First-principles data

1. tetragonal NaIrB (P4/nmm, #129): r²SCAN magnetic moment per atom 0.00 μ_B/atom
2. Cd2ZnSe3 (Imm2): r²SCAN magnetic moment per atom 0.00 μ_B/atom
3. cubic chromium(III) fluoride (Fd-3m, #227): r²SCAN+U magnetic moment per atom 0.00 μ_B/atom
4. orthorhombic ZrSn2Se4 (Pbam, #55): r²SCAN+rVV10 magnetic moment per atom 0.00 μ_B/atom
5. tetragonal BaCrS2 (P4/nmm, #129): r²SCAN magnetic moment per atom 0.00 μ_B/atom
6. trigonal Cs3Mn2InBr9 (P-3m1, #164): r²SCAN+U+rVV10 magnetic moment per atom 0.00 μ_B/atom
7. hexagonal SmPdIn (P-62m, #189): r²SCAN (remark: 4f moments left out) magnetic moment per atom 0.00 μ_B/atom
8. rhombohedral Nb3Mn8Ga (R3m, #160): r²SCAN magnetic moment per atom 0.00 μ_B/atom
9. orthorhombic Hf2GeSi (Amm2, #38): r²SCAN magnetic moment per atom 0.00 μ_B/atom
10. rhombohedral Pt11ZrS24 (R-3, #148): r²SCAN+rVV10 magnetic moment per atom 0.00 μ_B/atom
11. rhombohedral RbFeRh2O6 (R-3, #148): r²SCAN+U (remark: the magnetic order is undecided) magnetic moment per atom 0.30 μ_B/atom
12. cubic LiCaPtSb (F-43m, #216): r²SCAN+rVV10 magnetic moment per atom 0.00 μ_B/atom
13. rhombohedral K4HgCdAsP (R3m, #160): r²SCAN magnetic moment per atom 0.00 μ_B/atom
14. orthorhombic TaCo6Al5 (Cmmm, #65): HSE06 magnetic moment per atom 0.32 μ_B/atom
15. monoclinic MnNbSe4 (P2/m, #10): r²SCAN+rVV10 magnetic moment per atom 0.65 μ_B/atom
16. hexagonal Nb6CrGa2 (P-62m, #189): r²SCAN magnetic moment per atom 0.00 μ_B/atom
17. monoclinic Rb3Cd2FeCl9 (C2/m, #12): r²SCAN+U+rVV10 magnetic moment per atom 0.00 μ_B/atom
18. orthorhombic Co2RuO4 (Imma, #74): r²SCAN+U magnetic moment per atom 0.00 μ_B/atom
19. cubic titanium (Fd-3m, #227): r²SCAN magnetic moment per atom 1.16 μ_B/atom
20. trigonal Hg2UF6 (P-31m, #162): r²SCAN+rVV10 magnetic moment per atom 0.11 μ_B/atom
21. B2 HfCo: LDA magnetic moment per atom 0.00 μ_B/atom
22. tetragonal V2FeRu3 (P4/mmm, #123): r²SCAN magnetic moment per atom 0.60 μ_B/atom
23. Mg15Hf48ZnN16 (Fmm2): r²SCAN magnetic moment per atom 0.00 μ_B/atom
24. monoclinic Ba2Ge2C3 (C2/m, #12): GGA-PBEsol magnetic moment per atom 0.00 μ_B/atom